## Cs2SnS3 [C2/m]
r2SCAN+rVV10 results
density: 3.73 g/cm³
energy above competing phases: -28 meV/atom
cohesive energy: 3.54 eV/atom

## La5CSb3 [P63/mcm]
r2SCAN results
density: 6.66 g/cm³
energy above competing phases: -15 meV/atom
cohesive energy: 5.00 eV/atom
states at Fermi level: 0.61 per eV per atom

## KBaHfTaO6 [F-43m]
r2SCAN results
density: 7.66 g/cm³
cohesive energy: 6.73 eV/atom

## amorphous Ge27In19Te54
r2SCAN+rVV10 results
remark: a learned potential made the glass
density: 5.630 g/cm³
Young's modulus: 28.939 GPa
mean coordination: 3.183
mean bond length: 2.786 Å
formation energy: -0.109 eV/atom

## amorphous Ge47Te29Se15Sb9
r2SCAN+rVV10 results
remark: a learned potential made the glass
density: 5.397 g/cm³
Young's modulus: 34.3 GPa
mean coordination: 3.08
mean bond length: 2.635 Å
formation energy: 0.0233 eV/atom

## SrCrTiO6 [P-1]
r2SCAN results
density: 3.87 g/cm³
energy above competing phases: 50 meV/atom
cohesive energy: 5.76 eV/atom

## CePd6O8 [Immm]
r2SCAN results
density: 7.84 g/cm³
energy above competing phases: 63 meV/atom
cohesive energy: 4.57 eV/atom

## amorphous Fe48P21Co17B14
r2SCAN results
remark: a learned potential made the glass
density: 6.91 g/cm³

## Fe2AlGe [Fm-3m]
r2SCAN results
density: 7.46 g/cm³
energy above competing phases: 211 meV/atom
states at Fermi level: 0.55 per eV per atom

## amorphous As18Sb11Sn8Se63
r2SCAN+rVV10 results
remark: a learned potential made the glass
density: 4.800 g/cm³
Young's modulus: 17.811 GPa
mean bond length: 2.532 Å
formation energy: -0.139 eV/atom

## Ti2O3 [Fddd]
r2SCAN+U results
density: 4.32 g/cm³
energy above competing phases: 82 meV/atom
measured: Ti2O3 (hexagonal, R-3c): density = 4.6 g/cm³ (theoretical density)

## amorphous Se50Sb33As17
r2SCAN+rVV10 results
remark: a learned potential made the glass
density: 5.18 g/cm³

## Zr7NbPd2 [Amm2]
PBEsol results
density: 7.914 g/cm³
mean distance to the nearest neighbour: 2.914 Å
lattice constant a: 4.715 Å
lattice constant b: 4.703 Å
lattice constant c: 17.87 Å
mean distance from Nb to its 14 nearest neighbours: 3.180 Å

## CuGaO2 [I-42d]
r2SCAN results
density: 5.85 g/cm³
measured: CuGaO2 (R-3m): density = 6.034 g/cm³ (X-ray)

## RbFeCl3·2H2O [Pcca]
r2SCAN+U results
remark: elastically unstable
density: 2.70 g/cm³

## ZnScNb2N5 [P4/mmm]
r2SCAN results
density: 5.22 g/cm³
energy above competing phases: 354 meV/atom
cohesive energy: 5.55 eV/atom
states at Fermi level: 0.21 per eV per atom